W2Nb (Cmmm) (lattice parameters set to W2Re values) was studied in DFT-PBEsol, where its minimum optical phonon frequency ω_min at the Γ point (imaginary modes negative) equals 131.9 cm-1. K2NiF4-type Sr2HfO4 was studied in DFT-r2SCAN, where its B/G equals 1.72, its longitudinal sound velocity vL equals 6.03 km s⁻¹, its transverse elastic wave velocity vt equals 3.45 km s⁻¹, its average elastic wave velocity vm equals 3.83 km s⁻¹, its Debye temperature θD equals 460 K and its minimum lattice thermal conductivity equals 1.2 W/m·K. Within DFT-r2SCAN, CuFeBr2I2 (P1) (-1% biaxial strain parallel to (010)) is found to have a me* of 5.01 mₑ. Within DFT-r2SCAN, Ti5VN6 (C2/m) is found to have an elastic constant C11 of 542 GPa, an elastic constant C12 of 154 GPa, an elastic constant C13 of 167 GPa, an elastic constant C22 of 535 GPa, an elastic constant C23 of 167 GPa and an elastic constant C33 of 521 GPa. A sheet of VSnS4 (P2/c) (2 layers) was studied in rVV10, where its average nearest-neighbor distance ⟨dNN⟩ equals 2.391 Å, its separation of the outermost nuclei along the surface normal equals 8.733 Å and its mean interlayer d-spacing equals 5.768 Å. InCrVF6 (P312) was studied in r2SCAN+U, where its hole effective mass along c equals 35 mₑ. HfTiZn6 (P-6m2) was studied in DFT-r2SCAN, where its imaginary part of the interband dielectric function at 0.5 eV equals 35, its imaginary part of the interband dielectric function at 0.75 eV equals 37, its imaginary part of the interband dielectric function at 1 eV equals 41, its imaginary part of the interband dielectric function at 1.25 eV equals 24, its imaginary part of the interband dielectric function at 1.5 eV equals 26 and its imaginary part of the interband dielectric function at 2 eV equals 17. Ga2TaO5 (Pna21) was studied in DFT-r2SCAN, where its net spin moment equals 0.00 Bohr magnetons per atom. HfAuZn11 (C2/m) was studied in DFT-r2SCAN (remark: metallic, and in good metals electrons carry most of the heat), where its B/G equals 1.97, its longitudinal sound velocity vL equals 4.50 km s⁻¹, its transverse elastic wave velocity vt equals 2.47 km s⁻¹, its average elastic wave velocity vm equals 2.76 km s⁻¹, its Debye temperature θD equals 334 K and its minimum lattice thermal conductivity equals 0.87 W/m·K. Within HSE06+SOC, an In0.5625Ga0.4375As/In0.75Al0.25As0.75Sb0.25 heterostructure on In0.625Al0.375As(001) is found to have a conduction band lineup (In0.75Al0.25As0.75Sb0.25 measured from In0.5625Ga0.4375As) of 0.261 eV, a valence band lineup (In0.5625Ga0.4375As measured from In0.75Al0.25As0.75Sb0.25) of -0.224 eV, a computed energy gap of In0.5625Ga0.4375As of 0.540 eV and a computed energy gap of In0.75Al0.25As0.75Sb0.25 of 0.577 eV. KNaPuBr6 (P-31c) was studied in r2SCAN+U, where its VBM-referenced center of mass of the occupied Br 4p partial DOS equals -1.07 eV. Au2ZrGa (I4/mmm) was studied in DFT-r2SCAN, where its ε′(633 nm) equals -4.7 and its imaginary permittivity ε″ at 633 nm equals 23.